Computed values

According to r2SCAN+U, rhombohedral PuTlNa2Br6 [R3] has an atomic volume of 34.3 Å3/atom.